Computed values

At the r²SCAN, against HSE06's band edges level, Al at the Si position in Ag₆SiO₄(SO₄) (I4₁/amd, tetragonal) shows a deepest defect level measured from the nearest band edge of 0.16 eV, an acceptor ionization energy of 0.16 eV, a classical capture barrier of 0.45 eV and an acceptor PL peak energy of 0.57 eV.